Calculated properties

Calculations on orthorhombic Al6Ag6La (Immm) with r²SCAN (remark: metallic, and in good metals electrons carry most of the heat) yield a bulk-to-shear modulus ratio of 2.24, a longitudinal speed of sound of 4.73 km s⁻¹, a transverse sound velocity of 2.50 km s⁻¹, a v_m of 2.80 km s⁻¹, a T_Debye of 319 K and a minimum lattice thermal conductivity κ_min of 0.79 W/m·K. With r2SCAN+D3(BJ), we obtain for S (P21/c) (-3.6% uniaxial strain along [001]) a directionally averaged hole effective mass (harmonic mean) of 1.230 m₀, a strain energy of 1.500 meV per atom and a uniaxial stress (+ tensile, − compressive) of -0.480 GPa. With SevenNet-0 (machine-learned potential), we obtain for cubic Ir4YLa (F-43m) (remark: without LO-TO splitting) a maximum zone-center phonon frequency (no LO-TO splitting) of 155 cm-1. Calculations on tetragonal Zr6Ba2BCl17 (I4/m) with HSE yield a theoretical VBM–CBM gap of 1.74 eV.